| crystal | symmetry | method | result |
|---|---|---|---|
| BrCdI | Pmc2_1 | HSE06+D3 | unit cell volume (Z = 2) 215.6 Å³; volume per atom 35.93 Å³ |
| IrSiZr | Pnma | DFT (PBEsol) | unit cell volume 189.3 Å³; number of atoms in the cell 12; volume per atom 15.78 Å³ |
| Co4NbRh | F-43m | r²SCAN+rVV10 | unit cell volume 294.4 Å³; number of formula units Z 4; volume per atom 12.27 Å³ |
| AgBr3K | Pnma | HSEsol | unit cell volume 597.6 Å³; number of atoms in the cell 20 |
| AlCMn3 | Pm-3m | DFT (PBE) | unit cell volume (5 atoms) 55.00 Å³; volume per atom 11.00 Å³ |
| ordered PbS0.4Se0.6 | R-3m | DFT (PBEsol) | unit cell volume (hexagonal axes, 30 atoms) 834.8 Å³; volume per atom 27.83 Å³ |
| CuMg5 | P4/mmm | SevenNet-0 (machine-learned potential) | unit cell volume 122.3 Å³; number of atoms in the cell 6; volume per atom 20.39 Å³ |
| In4Ga2P3As3 | P3m1 | DFT (r2SCAN) | unit cell volume (Z = 1) 302.4 Å³ |